[r2SCAN+U] BaSr2MnO5 (I4/mcm): electron effective mass m* = 43.00 m_e
[r2SCAN+rVV10] Rb2VS3 (C2/m): electron effective mass m* = 3.30 m_e
[r2SCAN+rVV10] Ba4SiGeO8 (Pmn2_1): electron effective mass m* = 0.48 m_e
[PBEsol] Hf3SnO8 (Cmmm): electron effective mass m* = 0.66 m_e
[PBEsol] Li3Sb (Immm) (remark: doubtful): electron effective mass m* = 0.37 m_e
[PBEsol+D3(BJ)] ordered Sn0.75Si0.25O2 (Immm): electron effective mass m* = 0.22 m_e
[r2SCAN+rVV10] C10H8N2OS2 (P-1): electron effective mass m* = 4.40 m_e
[OFR2] NaAgLiRhH6 (P3m1): electron effective mass m* = 0.56 m_e
[r2SCAN] Ba3Cu2Fe2O5Se2 (I4/mmm): electron effective mass m* = 19.00 m_e
[r2SCAN+U] Mg3Mn3O4(BO3)2 (P1): electron effective mass m* = 6.10 m_e
[r2SCAN+rVV10] Ba2OSe (Pnma): electron effective mass m* = 0.48 m_e
[r2SCAN] TlCuTcF6 (P312): electron effective mass m* = 20.00 m_e